Calculated properties

| crystal | symmetry | functional | volume of the unit cell [Å³] | number of atoms in the cell |
|---|---|---|---|---|
| WTa₃ | Cmmm | r2SCAN | 139.3 | 8 |